Calculated properties

When a Mn_Hf center in α-NaFeO2-type HfSrN2 in R-3m, #166 (in the growth that favours it most) is calculated with r2SCAN with HSE06 band edges (remark: further charges may be stable), the formation energy in the 0 charge state with the Fermi level at the valence band maximum is 1.91 eV and the formation energy in the -1 charge state with the Fermi level at the valence band maximum is 3.08 eV.
When Mg2OF2 in R-3m is calculated with r2SCAN+rVV10, the density is 3.22 g/cm³, the decomposition energy ΔEd (compound minus competing phases) is 90 meV per atom and the cohesive energy is 5.09 eV atom⁻¹.
We ran r2SCAN on Cd3IO6 in R-3 and found that its ΔE_hull is 19 meV per atom, its cohesive energy is 3.07 eV atom⁻¹, its density is 6.58 g/cm³ and its ΔHf (incl. SOC) is -0.908 eV atom⁻¹.
When RhBiSr2O6 in C2/m, #12 is calculated with r2SCAN, the ΔE_hull is 38 meV per atom, the cohesive energy is 4.72 eV atom⁻¹, the density is 7.18 g/cm³ and the ΔHf (incl. SOC) is -1.842 eV atom⁻¹.